1. monoclinic H7 Mg6 Pt5 (#12): r²SCAN mean atomic volume 11.3 Å³/atom
2. orthorhombic Pt2 Zn1 Zr1 (#59): r²SCAN mean atomic volume 16.2 Å³/atom